{"formula": "BIr6Zr2", "sg": "Fm-3m, #225", "case": "(111) slab", "xc": "RPBE", "RPBE-calculated adsorption energy E_ads for CO [eV]": -1.761}
{"formula": "C5H12GaN", "sg": "P21/c, #14", "xc": "HSE06 hybrid DFT", "computed E_gap [eV]": 6.02}
{"formula": "tetragonal lanthanum oxychloride", "sg": "P4/nmm, #129", "xc": "r2SCAN shifted to the HSE06 gap", "n_⊥c (λ = 589 nm)": 2.00, "refractive index n in the crystallographic c direction at λ = 589 nm": 1.97}
{"formula": "C8H8HoNO9", "sg": "P-1, #2", "xc": "r2SCAN+rVV10", "remark": "4f levels left out", "computed E_gap [eV]": 3.02}
{"formula": "AuBi2Pt7Sb2", "sg": "I4/mmm, #139", "xc": "r2SCAN meta-GGA", "volume-normalized absorption cross section of a small nanosphere in water (400–700 nm) [μm²/μm³]": 17, "volume-normalized absorption cross section of a small nanosphere in water (700–1350 nm) [μm²/μm³]": 3.3}
{"formula": "AlGeIr2MgRh", "sg": "Pnma, #62", "case": "(001) slab", "xc": "RPBE", "H adsorption energy (RPBE) [eV]": -0.63, "RPBE-calculated adsorption energy E_ads for OH [eV]": -0.08, "E_ads(H) − E_ads(OH) (RPBE) [eV]": -0.56}
{"formula": "Cr2V3", "sg": "I4/mmm, #139", "xc": "r2SCAN meta-GGA", "Cr-site V_zz [×10²¹ V/m²]": 0.25, "quadrupole asymmetry parameter for chromium": 0.00, "magnitude of C_Q(Cr) [MHz]": 0.890, "highest NQR transition frequency for Cr [MHz]": 0.445}
{"formula": "CdMg2O4Zn", "sg": "I-42m, #121", "xc": "r2SCAN meta-GGA", "bulk modulus divided by modulus of rigidity": 3.34, "v_l [km/s]": 6.10, "transverse acoustic velocity [km/s]": 2.82, "average sound velocity [km/s]": 3.18, "θ_D [K]": 405, "κ_min [W m-1 K-1]": 1.2}
{"formula": "orthorhombic strontium hydride", "xc": "r2SCAN meta-GGA", "elastic modulus c44 [GPa]": 22.7, "elastic modulus c55 [GPa]": 29.5, "elastic modulus c66 [GPa]": 26.4}
{"formula": "CaRu2Al10", "sg": "Cmcm", "xc": "r2SCAN meta-GGA", "Ca-site V_zz [×10²¹ V/m²]": -0.35, "quadrupole asymmetry parameter for calcium": 0.72, "magnitude of C_Q(Ca) [MHz]": 0.350, "highest NQR transition frequency for Ca [MHz]": 0.071, "Ru-site V_zz [×10²¹ V/m²]": 3.23, "quadrupole asymmetry parameter for ruthenium": 0.53}
{"formula": "Au5InGa", "sg": "P4/mmm", "xc": "r2SCAN meta-GGA", "Ga-site V_zz [×10²¹ V/m²]": 3.51, "quadrupole asymmetry parameter for gallium": 0.00, "magnitude of C_Q(Ga) [MHz]": 14.5, "highest NQR transition frequency for Ga [MHz]": 7.26}
{"formula": "Ca3MgTe4", "sg": "R-3m", "xc": "HSE06 hybrid DFT", "computed direct gap E_g^dir [eV]": 3.24}